Computed values

vdW-DF-cx predicts that CsCl-type CsF (Pm-3m) has a unit cell volume (2 atoms) of 44.86 Å³. r²SCAN predicts that NaLiTaNbO6 (R3) has a unit-cell volume (hexagonal axes) of 340.0 Å³ and a number of formula units Z of 3. WC predicts that Tl (Fm-3m) has a cell volume of 113.7 Å³ and a number of atoms in the cell of 4. vdW-DF3-opt1 predicts that Ga4NP3 (P3m1) has a cell volume (8 atoms) of 144.0 Å³ and a volume per atom of 18.00 Å³. revPBE+D3 gives stephanite (Ag5SbS4) a conventional cell volume of 777.6 Å³ and a number of formula units Z of 4. GGA-PBEsol predicts that the magnesium cadmium beryllium telluride MgCd2BeTe4 (Pm) has a cell volume V (8 atoms) of 244.8 Å³. MACE-MPA-0 (machine-learned potential) gives InGaBN3 (Cm) a volume of the unit cell of 127.0 Å³, a number of atoms in the cell of 12 and a volume per atom of 10.59 Å³. MACE-MPA-0 (machine-learned potential) gives protactinium(IV) bromide (I4_1/amd) a unit cell volume of 651.1 Å³ and a number of formula units Z of 4. TM gives the lanthanum manganese silicide LaMn2Si2 (I4/mmm) a volume of the unit cell (Z = 2) of 166.5 Å³ and a volume per atom of 16.65 Å³. r2SCAN+rVV10 gives the rubidium sodium bismuth bromide Rb2NaBiBr6 (P2_1/c) a volume of the conventional unit cell of 687.2 Å³ and a number of formula units Z of 2. HSE predicts that the copper indium tin selenide CuInSnSe4 (I-4) has a conventional cell volume of 377.1 Å³, a number of formula units Z of 2 and a volume per atom of 26.94 Å³. SevenNet-l3i5 (machine-learned potential) predicts that L12 TiPt3 has a unit-cell volume (Z = 1) of 61.69 Å³. r²SCAN gives lanthanum nickel dicarbide (Cc) a unit cell volume of 220.2 Å³, a number of atoms in the cell of 16 and a volume per atom of 13.76 Å³. GGA-PBEsol gives gallium orthophosphate (I-4) a unit-cell volume (12 atoms) of 180.8 Å³. MS1 gives VPd3 (Pm-3m) a unit cell volume of 57.59 Å³, a number of atoms in the cell of 4 and a volume per atom of 14.40 Å³. HSE predicts that strontium diphosphate (C2/m) has a unit cell volume (Z = 2) of 325.6 Å³.